First-principles data

crystal  space group  theory  result
CaMg2Hg2  I4/mmm  PET-MAD-S 1.6 (machine-learned potential)  unit cell volume (Z = 2) 248.0 Å³
BaSbAs  P3m1  AM05  volume of the unit cell 94.92 Å³; number of formula units Z 1
LiNi2FeO4  I4/mmm  DFT-HSE06  unit cell volume (16 atoms) 142.6 Å³
EuAsP9  Cmc21  PBE+U  conventional cell volume 985.2 Å³; number of atoms in the cell 44